First-principles data

1. tetragonal MnTl2CsBr5 in I4/mcm, tetragonal: r²SCAN+U+rVV10 unsigned on-site spin magnetic moment (Mn, w/ SOC) 4.40 μB
2. Np2H2IBr3 in P3m1: r²SCAN+rVV10 unsigned on-site spin magnetic moment (Np, w/ SOC) 3.22 μB
3. trigonal PuCaRbBr6 in P-31c, trigonal: r²SCAN+rVV10 unsigned on-site spin magnetic moment (Pu, w/ SOC) 4.64 μB, total spin magnetization with SOC 4.86 μB per formula unit
4. monoclinic NpPbTlBr6 in Cc, monoclinic: r²SCAN+rVV10 unsigned on-site spin magnetic moment (Np, w/ SOC) 3.63 μB
5. K2TlCrCl6 in P21/c: r²SCAN+U+rVV10 unsigned on-site spin magnetic moment (Cr, w/ SOC) 2.75 μB
6. tetragonal FeTi5Sb2 in I4/mcm, tetragonal: r2SCAN unsigned on-site spin magnetic moment (Fe, w/ SOC) 2.29 μB, total spin magnetization with SOC 2.42 μB per formula unit
7. monoclinic EuPbF7 in P21, monoclinic: r2SCAN unsigned on-site spin magnetic moment (Eu, w/ SOC) 5.83 μB, total spin magnetization with SOC 5.98 μB per formula unit
8. cubic ZrPuF6 in Fm-3m, cubic: r2SCAN unsigned on-site spin magnetic moment (Pu, w/ SOC) 4.79 μB, unsigned on-site spin magnetic moment (Zr, w/ SOC) 0.17 μB, total spin magnetization with SOC 5.86 μB per formula unit
9. rhombohedral Pa3LiRb3S8 in R-3m, rhombohedral: r²SCAN+rVV10 unsigned on-site spin magnetic moment (Pa, w/ SOC) 0.74 μB, total spin magnetization with SOC 2.72 μB per formula unit
10. tetragonal ZnIrNi in I4mm, tetragonal: r2SCAN unsigned on-site spin magnetic moment (Ni, w/ SOC) 0.60 μB, unsigned on-site spin magnetic moment (Ir, w/ SOC) 0.53 μB
11. monoclinic UInCl5 in C2/c, monoclinic: r²SCAN+U unsigned on-site spin magnetic moment (U, w/ SOC) 1.73 μB
12. tetragonal Rh4FeHf5 in P4/mmm, tetragonal: r2SCAN unsigned on-site spin magnetic moment (Fe, w/ SOC) 1.75 μB
13. cubic PbCo6Y12 in Im-3, cubic: r2SCAN unsigned on-site spin magnetic moment (Co, w/ SOC) 0.96 μB, total spin magnetization with SOC 0.52 μB per formula unit
14. monoclinic Au8Ag2Ni in C2/m, monoclinic: r2SCAN unsigned on-site spin magnetic moment (Ni, w/ SOC) 0.43 μB
15. trigonal NpMgNaBr6 in P-31c, trigonal: r²SCAN+U unsigned on-site spin magnetic moment (Np, w/ SOC) 3.65 μB, total spin magnetization with SOC 3.88 μB per formula unit
16. monoclinic Ru2TlCsO8 in C2/m, monoclinic: r2SCAN unsigned on-site spin magnetic moment (Ru, w/ SOC) 0.38 μB
17. Na3CeSb2Te6 in C2/m: r²SCAN+rVV10 unsigned on-site spin magnetic moment (Ce, w/ SOC) 1.01 μB
18. tetragonal AuPdRhV in P4mm, tetragonal: r2SCAN unsigned on-site spin magnetic moment (V, w/ SOC) 1.03 μB
19. monoclinic Ir4Fe3W in C2/m, monoclinic: r2SCAN unsigned on-site spin magnetic moment (W, w/ SOC) 0.25 μB, unsigned on-site spin magnetic moment (Fe, w/ SOC) 3.09 μB, total spin magnetization with SOC 3.06 μB per formula unit
20. monoclinic PuO6S in P21/c, monoclinic: r²SCAN+U unsigned on-site spin magnetic moment (Pu, w/ SOC) 1.50 μB, total spin magnetization with SOC 1.86 μB per formula unit
21. orthorhombic FeTiSb in Pnma, orthorhombic: r2SCAN unsigned on-site spin magnetic moment (Ti, w/ SOC) 0.54 μB, unsigned on-site spin magnetic moment (Fe, w/ SOC) 2.23 μB
22. monoclinic SnCuF6 in C2/c, monoclinic: r²SCAN+U unsigned on-site spin magnetic moment (Cu, w/ SOC) 0.83 μB
23. MnInSn2Se5 in Cmc21: r²SCAN+rVV10 unsigned on-site spin magnetic moment (Mn, w/ SOC) 3.98 μB, total spin magnetization with SOC 4.01 μB per formula unit
24. triclinic Co2CdTlBr8 in P-1, triclinic: r²SCAN+U+rVV10 unsigned on-site spin magnetic moment (Co, w/ SOC) 2.61 μB
25. tetragonal PtIrFeNb in I-4m2, tetragonal: r2SCAN unsigned on-site spin magnetic moment (Nb, w/ SOC) 0.24 μB, unsigned on-site spin magnetic moment (Fe, w/ SOC) 2.99 μB, unsigned on-site spin magnetic moment (Ir, w/ SOC) 0.20 μB, total spin magnetization with SOC 2.82 μB per formula unit
26. monoclinic OsZnYb2O6 in C2/m, monoclinic: r2SCAN unsigned on-site spin magnetic moment (Yb, w/ SOC) 0.47 μB, unsigned on-site spin magnetic moment (Os, w/ SOC) 1.23 μB
27. tetragonal CoCuYRaO5 in P4/nmm, tetragonal: r²SCAN+U unsigned on-site spin magnetic moment (Cu, w/ SOC) 0.59 μB, unsigned on-site spin magnetic moment (Co, w/ SOC) 2.71 μB
28. monoclinic PuLaNa2S4 in P2/m, monoclinic: r2SCAN unsigned on-site spin magnetic moment (Pu, w/ SOC) 4.56 μB, total spin magnetization with SOC 4.84 μB per formula unit
29. tetragonal Pd3MnSr2Sb4 in P-4m2, tetragonal: r2SCAN unsigned on-site spin magnetic moment (Mn, w/ SOC) 4.09 μB
30. tetragonal TcPaPO in P4/nmm, tetragonal: r2SCAN unsigned on-site spin magnetic moment (Pa, w/ SOC) 0.45 μB, total spin magnetization with SOC 0.72 μB per formula unit
31. MnZrSnSe3 in Cmcm: r²SCAN+rVV10 unsigned on-site spin magnetic moment (Mn, w/ SOC) 3.62 μB, unsigned on-site spin magnetic moment (Zr, w/ SOC) 0.31 μB
32. orthorhombic AuK2Br2Cl2 in Fmmm, orthorhombic: r²SCAN+rVV10 unsigned on-site spin magnetic moment (Au, w/ SOC) 0.36 μB